r2SCAN run on Pb4Cd3Te3Se4 (Cm, #8) finished: unit-cell volume (28 atoms) = 820.9 Å³, volume per atom = 29.32 Å³
PET-MAD-S 1.6 (machine-learned potential) run on TaMo3C4 (Pm-3m, #221) finished: cell volume V (8 atoms) = 84.65 Å³, volume per atom = 10.58 Å³
r2SCAN run on CuNiP (F-43m) finished: unit cell volume = 150.2 Å³, number of formula units Z = 4
HSE06 run on LiCuMnS2 (Fdd2, #43) finished: cell volume V = 728.4 Å³, number of atoms in the cell = 40
rigid-ion Morse (force field) run on TiSnSi2O8 (Pmmm) finished: cell volume V = 117.2 Å³, number of atoms in the cell = 12
OFR2 run on HgPd2Ag (Fm-3m, #225) finished: unit cell volume = 263.1 Å³, number of formula units Z = 4, volume per atom = 16.44 Å³
PBEsol run on TaNbC2 (P-6m2) finished: unit cell volume = 51.59 Å³, number of atoms in the cell = 4
TPSS run on GaAl4As2P3 (I-4m2, #119) finished: conventional cell volume = 433.6 Å³, number of atoms in the cell = 20
PET-OMat-S (machine-learned potential) run on Sn4Hf3GeN8 (Pm, #6) finished: volume of the unit cell (Z = 1) = 265.8 Å³
HSE06+D3 run on HgAu2SnTe2Se2 (C2, #5) finished: unit-cell volume = 441.3 Å³, number of formula units Z = 2
r2SCAN run on SrZn2AsP (P2/m, #10) finished: conventional cell volume = 214.1 Å³, number of formula units Z = 2
HSE06 run on CrNbO4 (chromium orthoniobate) (I41md, #109) finished: cell volume V (24 atoms) = 259.0 Å³
PBEsol run on GaAlPSb (R3m, #160) finished: cell volume (hexagonal axes) = 294.7 Å³, number of atoms in the cell = 12, volume per atom = 24.56 Å³
rigid-ion Morse (force field) run on SrCaTi4O10 (P1, #1) finished: unit cell volume = 209.6 Å³, number of formula units Z = 1
vdW-DF2 run on LuTiSbO6 (P312, #149) finished: unit cell volume (Z = 1) = 117.3 Å³
r2SCAN run on Sr2HfS4 (I4/mmm) finished: conventional cell volume = 361.0 Å³, number of atoms in the cell = 14